Computed values

Compound, Space group, System, Functional, Remark, Calculated minimum direct energy gap [eV]
trigonal RbLi2AcBi2(11-20) slab, P-3m1, 9.8 Å film, HSE03, -, 0.924
monoclinic CsBrCl6, C2/m, -, DFT-PBEsol, -, 1.601
orthorhombic BeZnS2, Pmn21, -, SCAN, -, 3.299
CsNaMg2P2, P4mm, -, DFT-PBEsol, -, 1.223
monoclinic AuAsTe4(010) slab, C2/m, 6.3 Å film, DFT-HSE06, -, 0.277
tetragonal NaLiRaSnSe4, I-4, -, DD-PBE0, -, 3.294
triclinic C6H11NSe5, P1, at 8 GPa, r2SCAN+D3(BJ), -, 1.362
cubic SnTe2, Pa-3, -, DFT-HSE06, doubtful, 0.474
HgIn4As4Se, R3m, +1.5% shear strain between [0001] and [1-100], DFT-HSE06, -, 0.265
BaNiO3, P63mc, +2% biaxial strain in the (0001) plane, r2SCANh, -, 2.810
YCuS2, P3m1, -, DFT-HSE06, -, 3.153
ScY2AlO6, C2/m, -, HSE12s, -, 6.155
monoclinic PtSnSeS2, C2/m, -1.5% biaxial strain in the (010) plane, DFT-HSE06, -, 2.018
trigonal Zn6S4SeTe, P3m1, -, GW (G0W0 from HSE06), -, 1.683
rhombohedral MgCN2, R-3m, at 12 GPa, HSE06@PBE, -, 6.217
monoclinic SrReO3, C2/m, -, DFT-r2SCAN, -, 0.915